DFT results

## BaSrCrNbO6 in F-43m
r2SCAN results
remark: not the ground state
shear modulus (Hill average): 111.7 GPa
Young's modulus (Hill average): 277.0 GPa
largest spin moment on one atom: 2.767 μB
Poisson's ratio (Hill average): 0.240
longitudinal speed of sound in a polycrystal: 7.323 km/s
transverse speed of sound in a polycrystal: 4.282 km/s

## Ruddlesden-Popper Ba2O4Zr in I4/mmm, tetragonal
r²SCAN shifted to the HSE06 gap results
refractive index at long wavelengths: 1.98
electronic permittivity: 3.91
refractive index at 589 nm: 2.02
birefringence at long wavelengths: 0.047
birefringence at 589 nm: 0.051
Abbe number: 36

## Co2Ge2Yb in I4/mmm, tetragonal
r2SCAN results
electrons per atom (filled shells, Yb 5d): 2.0
band centre from the Fermi level (filled shells, Yb 5d): -4.32 eV
electrons per atom (filled shells, Yb 4f): 13.7
band centre from the Fermi level (filled shells, Yb 4f): -0.38 eV
electrons per atom (filled shells, Co 3d): 8.0
band centre from the Fermi level (filled shells, Co 3d): -1.88 eV

## Al3C3Sc in P6_3/mmc, hexagonal, substitutional N impurity at the C site (NC), 2d position, fractional coordinates 1/3, 2/3, 0.75, growth conditions that best promote this defect
r²SCAN with HSE06 band edges results
remark: further charges may be stable
formation energy with Fermi level in mid gap: 0.06 eV

## K2SrI2Cl2 in I4/mmm
r²SCAN+rVV10 results
energy above hull: 95 meV/atom
cohesive energy: 3.46 eV/atom
density: 2.94 g/cm³
formation energy with spin-orbit coupling: -2.121 eV/atom

## Cu3Ga4InY2 in C222, orthorhombic
r2SCAN results
lattice constant a: 5.781 Å
lattice constant b: 5.811 Å
lattice constant c: 10.66 Å

## AgRh2S4 in Fd-3m, cubic
r2SCAN results
formation energy: -0.5 eV per atom

## Cr2Pd3Pt5 in Pm, monoclinic, FM spin arrangement
AM05 results
remark: doubtful: it includes the strain energy of another functional's geometry
formation energy: -0.1 eV per atom

## AlAu3Ga4Y2 in P-4m2, tetragonal
r2SCAN results
bulk modulus: 107 GPa

## Al3C3La in P6_3/mmc, hexagonal
PET-MAD-S 1.6 (machine-learned potential) results
shear modulus (Hill average): 114.4 GPa
Young's modulus (Hill average): 269.4 GPa
elastic constant C11: 286.1 GPa
elastic constant C12: 63.57 GPa
elastic constant C13: 63.82 GPa
elastic constant C33: 299.5 GPa

## NbO8Sr6 in Fm-3m, cubic
r2SCAN results
energy above hull: 65 meV/atom
cohesive energy: 5.62 eV/atom
density: 4.81 g/cm³

## GaIY in P-3m1, trigonal, freestanding sheet, 1 monolayer
LDA results
density of states within about 0.2 eV of the Fermi level: 0.252 states/eV per atom